Simulation summary

We ran HSE06 on PdMnSr4O8 (Cmmm, orthorhombic) and found that its largest magnitude of the magnetisation integrated over one Mn-centred atomic sphere is 2.58 μB.
We ran r2SCAN on BeCaB14 (Imma, orthorhombic) and found that its electron DOS mass m_de is 0.60 mₑ, its conduction band effective density of states N_c at 300 K is 1.2e+19 cm^-3, its energy distance from the lowest conduction band to the next is 1.32 eV, its hole effective mass is 0.57 mₑ, its effective hole mass for density of states calculations is 0.93 mₑ and its effective density of states in the valence band at 300 K is 2.2e+19 cm^-3.